First-principles data

Compound; Space group; Theory; Calculated least direct gap [eV]; Calculated band gap with spin-orbit coupling [eV]
MgBr6; P-1; HSE; 2.63; 2.43